Simulation summary

Crystal & Space group & Theory & Computed least direct gap's slope with the logarithm of the volume [eV] \\
\hline
CuTlO & C2/c & r2SCAN+U & -0.84 \\